According to r²SCAN+U, Li2FeTeO6 (P1) has a net moment per formula unit of 2.0 μB.
At the r2SCAN level, tetragonal SrHg2Cd9 (I4_1/amd, tetragonal) shows a magnetic moment of 0.00 μB/formula unit.
At the PBEsol level, tetragonal NdOI (P4/nmm, tetragonal) (remark: other calculations of this phase find no net moment) shows a total magnetic moment of 3.0 μB/formula unit.
At the r2SCAN level, Li10Mn8Ni9Ge9 (I-4m2) shows a total magnetic moment of 32.13 μB/formula unit.
According to r²SCAN+rVV10, rhombohedral LiPdF6 (R-3, rhombohedral) has a magnetic moment of 1.00 μB/formula unit.
At the PBEsol level, orthorhombic NiIr3Co4 (C222, orthorhombic) (remark: doubtful: it relaxed to a cell whose proportions differ from the given one's by over 8%; another spin order may be lower) shows a magnetic moment of 5.48 μB per formula unit.
At the r2SCAN level, rhombohedral Ba4ThO6 (R-3c, rhombohedral) shows a magnetic moment of 0.00 μB per formula unit.
According to HSE06, rutile-type IrO2 has a total magnetic moment of 0.95 μB per formula unit.
According to LDA, fct FePt has a magnetic moment of 3.03 μB per formula unit.
According to HSE06, tetragonal Mn2TlSbTe (I4mm, tetragonal) has a total magnetic moment per formula unit of 0.00 μB.
At the HSE06 level, trigonal InSiS3 (P-31m, trigonal) shows a magnetic moment per formula unit of 0.00 μB.
At the r2SCAN level, tetragonal Pt5Cd3 (P4/mmm, tetragonal) shows a total spin moment per formula unit of 0.00 μB.
At the r2SCAN level, orthorhombic ScZnGa (Imm2, orthorhombic) shows a magnetic moment of 0.16 μB per formula unit.
At the r²SCAN+rVV10 level, tetragonal Ca3Sn2Se5 (I4/mmm, tetragonal) shows a magnetic moment of 0.00 μB/formula unit.
At the mTASK level, trigonal Tl2LiCrH6 (P-3m1, trigonal) (remark: another spin order may be lower) shows a net moment of 3.0 μB/formula unit.
At the optB86b-vdW level, trigonal Sc2ZrTiIn2 (P-3m1, trigonal) (remark: another spin order may be lower) shows a magnetic moment of 2.49 μB/formula unit.